Computed values

Within SevenNet-0 (machine-learned potential), hexagonal FeIr₆Ti in P6̄m2 (remark: not the ground state) is found to have a formation energy of -0.4 eV/atom. Within HSE06, S replacing O (SO) in monoclinic AsAuO₄ in C2/c (site (0.02, 0.23, 0.07), multiplicity 8, Wyckoff letter f) is found to have a (+/0) level relative to the valence band maximum of 0.60 eV and a (+/0) level's depth below the conduction band minimum of 3.11 eV. Within r2SCAN, the (021) surface of orthorhombic NZnZr₂ in Cmcm (outermost layer ZrZn, subsurface N) is found to have a WF of 3.8 eV. Within r2SCAN, Sr2PdGa3Ge4 in P-4m2 is found to have a shortest Ga–Ge distance of 2.52 Å, a shortest Pd–Ge distance of 2.61 Å and a shortest Sr–Pd distance of 3.39 Å. trigonal Cd₃Mg₃Se₂Te₄ in P3m1 was studied in HSE06, where its calculated lowest direct bandgap equals 1.747 eV. trigonal S₆Ti₃Zr in P3̄1c was studied in HSE06, where its largest absolute integrated magnetization in any Ti atomic sphere equals 0.73 μB and its largest absolute integrated magnetization in any Zr atomic sphere equals 0.17 μB. KIn2TiCl6 in P-1 was studied in HSE06, where its largest absolute integrated magnetization in any Ti atomic sphere equals 0.82 μB. Sb₂AsS₂(201̄) (C2/m) on Sr₃P₄(110) (Fdd2) was studied in r2SCAN+rVV10, where its work of separation equals 0.675 J/m², its minimum atom–atom distance between film and substrate equals 2.55 Å and its interfacial dipole energy equals 0.880 eV. monoclinic Ge₂O₁₁Rb₃U₂ in P2₁/c was studied in HSE06, where its largest absolute integrated magnetization in any U atomic sphere equals 0.84 μB. Within r2SCAN, trigonal Al₃NiRu₂ in P3̄m1 (5 GPa) is found to have a lowest optical phonon frequency at Γ (imaginary shown as negative) of 202.5 cm-1. Within r2SCAN+rVV10 with HSE06 band edges, BaHBr(001) (P4/nmm) covered by CuNbO₃(110) (C2/m) is found to have a barrier height for holes going from CuNbO₃ to BaHBr of -0.389 eV and a barrier height for electrons going from BaHBr to CuNbO₃ of -2.23 eV. double perovskite Ba2MnWO6 in Fm-3m was studied in r2SCAN+U, where its separation of the two highest valence bands in the VBM spin channel equals 0.00 eV. Within r2SCAN+U, rhombohedral F₆MnZr in R3̄ is found to have a vibrational Helmholtz free energy at 50 K of 47 meV per atom, a vibrational Helmholtz free energy at 100 K of 44 meV per atom, a vibrational Helmholtz free energy at 200 K of 28 meV per atom, a vibrational Helmholtz free energy at 298 K of 4 meV per atom, a vibrational Helmholtz free energy at 600 K of -111 meV per atom and a vibrational Helmholtz free energy at 1000 K of -321 meV per atom. monoclinic P₃ScSr₃ in P2₁/c was studied in r2SCAN+rVV10 with HSE06 band edges, where its Fermi-level limit for hole doping measured upward from the top of the valence band equals 0.88 eV and its n-type doping limit (E_CBM − E_F) equals -0.29 eV. Within r2SCAN, hexagonal LaRh₃ in P6₃/mmc is found to have an unscreened intraband plasma energy of 3.58 eV, a lowest of the three principal unscreened plasma energies of 3.33 eV, a first (lowest) plasmon energy of 10.29 eV, a negative of the ratio of the real to the imaginary part of the permittivity at 633 nm of 0.40, a solar absorptance at zero transmittance of 35 % and a daylight transmission at 10 nm thickness of 18 %. Within r2SCAN, tetragonal Cm₄SiS₃ in I4/mmm is found to have a DOS at E_F of 0.38 per eV per atom. Within r2SCAN, rhombohedral Cu₂La₂Zn₁₅ in R3̄m is found to have a Fermi-level DOS projected onto La 5d orbitals (per eV per La atom) of 1.03, a Fermi-level DOS projected onto La 4f orbitals (per eV per La atom) of 0.11, a Fermi-level DOS projected onto Cu 3d orbitals (per eV per Cu atom) of 0.082 and a Fermi-level DOS projected onto Zn 3d orbitals (per eV per Zn atom) of 0.008. Within r2SCAN+U, monoclinic AtBaNiO₆ in C2 is found to have a spontaneous magnetization of 0.084 T. Mn4CdGaC2 in P-6m2 was studied in PBEsol+DMFT, where its largest persistent d-electron local moment in the paramagnet equals 1.997 μB and its largest instantaneous d-electron local moment equals 2.648 μB. tetragonal NiPdSi₂Sr in I4̄m2 was studied in r2SCAN, where its shear elastic modulus equals 50.8 GPa, its Young's modulus equals 129 GPa, its Poisson ratio equals 0.27, its crystallographic density D_x equals 5.84 g/cc, its bulk modulus equals 90.9 GPa and its universal elastic anisotropy index equals 0.40. Within r2SCAN+rVV10, amorphous 52SnO₂-28GeO₂-20WO₃ (mol%) (remark: a learned potential made the glass) is found to have a Cahill–Pohl κ_min at 300 K of 0.80 W/(m·K), a glass-limit thermal conductivity from Cahill's formula for T ≫ Θ_D of 0.86 W/(m·K), a longitudinal sound velocity v_l of 4.21 km s⁻¹ and a transverse elastic wave velocity of 2.34 km s⁻¹. Ag14AuBi in Amm2 was studied in r2SCAN, where its plasma frequency ω_p equals 5.44 eV, its rms band velocity at the Fermi level equals 8.32 ×10⁵ m/s, its ρλ equals 15.0 ×10⁻¹⁶ Ω m², its smallest intraband plasma frequency equals 5.37 eV, its maximum plasma energy ħω_p equals 5.55 eV and its best-axis ρλ equals 14.3 ×10⁻¹⁶ Ω m². Within HSE06, C replacing O (CO) in cubic O₃Sc₂ is found to have a (−/2−) level relative to the valence band maximum of 3.91 eV and a (−/2−) level's depth below the conduction band minimum of 1.81 eV. Within r2SCAN, V12PdSn3 in Pmmm is found to have a maximum integrated spin magnetization within an atomic sphere of 1.35 μB and an energy change from the most favourable altermagnetic order to the most favourable competing order of -5.9 meV per magnetic atom.